{"compound": "In₃Al₂GaN₅As", "space_group": "Cm", "method": "GGA-PBEsol", "cell volume (Z = 2) [Å³]": 351.5, "volume per atom [Å³]": 14.64}
{"compound": "Ba₂Au₃", "space_group": "R3̄m", "method": "r²SCAN", "cell volume (hexagonal axes, Z = 3) [Å³]": 481.1}